DFT results

At the r2SCAN with HSE06 band edges level, a N dopant on an O site in LaTa3O9 in Pnma (8d site (0.03, 0.03, 0.16), growth conditions most favorable to the defect) shows a formation energy in the +3 charge state with the Fermi level at the valence band maximum of -2.82 eV, a formation energy in the +2 charge state with the Fermi level at the valence band maximum of -1.89 eV, a formation energy in the 0 charge state with the Fermi level at the valence band maximum of 2.37 eV and a formation energy in the -1 charge state with the Fermi level at the valence band maximum of 3.77 eV.
At the r2SCAN with HSE06 band edges level, O on P's site in CdGeAsP in Cc (in the growth that favours it most) shows a formation energy in the +1 charge state with the Fermi level at the valence band maximum of 1.60 eV, a formation energy in the 0 charge state with the Fermi level at the valence band maximum of 2.12 eV and a formation energy in the -1 charge state with the Fermi level at the valence band maximum of 2.67 eV.
According to r2SCAN+rVV10 with HSE06 band edges, a Te vacancy in BaMgTe2 in Pnma (Wyckoff 4c, x = 0.13, y = 0.25, z = 0.75, in the chemical potential limit that most favors the defect) has a formation energy in the +2 charge state with the Fermi level at the valence band maximum of -1.45 eV.
At the r2SCAN with HSE06 band edges level, Al on Mg's site in LiNbO3-type MgTiO3 in R3c (in the growth that favours it most) (remark: further charges may be stable) shows a formation energy in the +1 charge state with the Fermi level at the valence band maximum of -3.60 eV and a formation energy in the 0 charge state with the Fermi level at the valence band maximum of 0.64 eV.
At the r2SCAN with HSE06 band edges level, an O self-interstitial in β-RbNdMo2O8 (defect formation energy minimized over growth conditions) shows a formation energy in the +2 charge state with the Fermi level at the valence band maximum of -0.20 eV, a formation energy in the +1 charge state with the Fermi level at the valence band maximum of 0.84 eV, a formation energy in the 0 charge state with the Fermi level at the valence band maximum of 2.26 eV, a formation energy in the -1 charge state with the Fermi level at the valence band maximum of 5.61 eV and a formation energy in the -2 charge state with the Fermi level at the valence band maximum of 8.43 eV.
At the r2SCAN+rVV10 with HSE06 band edges level, an In dopant on a Cd site in Cd3SeS2 in Fdd2 (Wyckoff position 16b at (0.01, 0.08, 0.5), most favourable chemical potential limit for the defect) shows a formation energy in the +1 charge state with the Fermi level at the valence band maximum of -1.50 eV and a formation energy in the 0 charge state with the Fermi level at the valence band maximum of 0.37 eV.
At the r2SCAN with HSE06 band edges level, Sn on Bi's site in CsBiF6 in R-3 (in the growth that favours it most) (remark: further charges may be stable) shows a formation energy in the 0 charge state with the Fermi level at the valence band maximum of 0.96 eV and a formation energy in the -1 charge state with the Fermi level at the valence band maximum of 4.56 eV.
According to r2SCAN+rVV10 with HSE06 band edges, a Cd-on-Te antisite defect in CdBeTe2 in I-42d (defect formation energy minimized over growth conditions) has a formation energy in the +2 charge state with the Fermi level at the valence band maximum of 0.66 eV, a formation energy in the +1 charge state with the Fermi level at the valence band maximum of 1.56 eV, a formation energy in the 0 charge state with the Fermi level at the valence band maximum of 2.67 eV, a formation energy in the -1 charge state with the Fermi level at the valence band maximum of 4.39 eV, a formation energy in the -2 charge state with the Fermi level at the valence band maximum of 6.74 eV and a formation energy in the -3 charge state with the Fermi level at the valence band maximum of 10.05 eV.
At the r2SCAN+rVV10 with HSE06 band edges level, a Sn dopant on an As site in BaGe2As2 in P4_2mc (defect formation energy minimized over growth conditions) shows a formation energy in the 0 charge state with the Fermi level at the valence band maximum of 1.54 eV and a formation energy in the -1 charge state with the Fermi level at the valence band maximum of 1.83 eV.
At the r2SCAN with HSE06 band edges level, a Mg dopant on a Na site in RbNa2BO3 in Pmmn (defect formation energy minimized over growth conditions) (remark: further charges may be stable) shows a formation energy in the +1 charge state with the Fermi level at the valence band maximum of -2.43 eV.
At the r2SCAN+rVV10 with HSE06 band edges level, the H interstitial in InSbSe in Cm (defect formation energy minimized over growth conditions) shows a formation energy in the +1 charge state with the Fermi level at the valence band maximum of 0.72 eV and a formation energy in the -1 charge state with the Fermi level at the valence band maximum of 2.65 eV.
According to r2SCAN with HSE06 band edges, an O dopant on a N site in 3C-aluminum nitride (defect formation energy minimized over growth conditions) has a formation energy in the +1 charge state with the Fermi level at the valence band maximum of -2.99 eV and a formation energy in the 0 charge state with the Fermi level at the valence band maximum of 1.48 eV.